Computed values

Pd2ZrGe (space group Cmcm) | r2SCAN | atomic volume: 16.7 Å³/atom
GaAl2BN4 (space group I-42m), (001) biaxial strain, ε = -3% | r2SCAN | atomic volume: 9.0 Å³/atom